First-principles data

Ca2HfZrO6 (P21/c), N on O's site, site 4e at 0.14 0.2 0.44, in the growth that favours it most by r2SCAN with HSE06 band edges (remark: further charges may be stable) => defect formation energy at the valence band maximum (q = +3) -2.88 eV, defect formation energy at the valence band maximum (q = 0) 2.21 eV, defect formation energy at the valence band maximum (q = -1) 4.47 eV
TiSn (Pnma) by r²SCAN => spectral reflectance R(λ) at 450 nm 40 %, spectral reflectance R(λ) at 550 nm 41 %, spectral reflectance R(λ) at 633 nm 46 %, spectral reflectance R(λ) at 650 nm 48 %
GeTe2F12 (Pnnm) by r²SCAN => average Bader volume per Ge atom 5.4 Å^3, average Bader volume per Te atom 15.8 Å^3, average Bader volume per F atom 15.1 Å^3
Zr2SiAsSe2 (P-4m2) by r2SCAN+rVV10 => EFG Vzz (As) -15.7 ×10²¹ V/m², electric field gradient asymmetry η at the arsenic nucleus 0.00, As quadrupolar coupling magnitude 118 MHz, max. NQR freq. (As) 59.1 MHz, EFG Vzz (Se) -3.03 ×10²¹ V/m², electric field gradient asymmetry η at the selenium nucleus 0.31